neodymium tantalate (#36) / r²SCAN / cell volume 320.9 Å³ / number of atoms in the cell 24
V₄CsO₈ (#8) / PBE+U / cell volume (Z = 2) 319.8 Å³
Ga₂NiIr₂Ti₃Si (#38) / LDA / cell volume (18 atoms) 247.9 Å³
HgZnCu₂La (#22) / r²SCAN / cell volume (Z = 4) 390.5 Å³
PtCe (#63) / PET-OMat-S (machine-learned potential) / cell volume (8 atoms) 188.8 Å³
Ni₇Pt (#187) / LDA / cell volume (Z = 1) 86.05 Å³ / volume per atom 10.76 Å³
Rh₃Ta (#194) / SOGGA / cell volume 112.9 Å³ / number of formula units Z 2 / volume per atom 14.11 Å³
SnSb (P-6m2) / MACE-MPA-0 (machine-learned potential) / cell volume 54.78 Å³ / number of formula units Z 1
VOSe (P3m1) / r2SCAN+rVV10 / cell volume (Z = 1) 46.68 Å³
NaPdPb (P21/m) / GGA-PBEsol / cell volume (Z = 2) 149.6 Å³ / volume per atom 24.94 Å³
Ir₅Ta₄Sb₅ (#82) / r²SCAN / cell volume 590.2 Å³ / number of atoms in the cell 28
CoOs₃V₄ (#123) / GGA-PBEsol / cell volume 103.1 Å³ / number of atoms in the cell 8
strontium magnesium fluoride (#63) / r²SCAN / cell volume 321.3 Å³ / number of formula units Z 4
Hg₂MgTe₃ (#9) / r2SCANh / cell volume (24 atoms) 830.4 Å³
vanadyl arsenate (#2) / PBE+D3(BJ) / cell volume (14 atoms) 210.3 Å³ / volume per atom 15.02 Å³
CuNiPd (#107) / r²SCAN / cell volume 74.33 Å³ / number of atoms in the cell 6 / volume per atom 12.39 Å³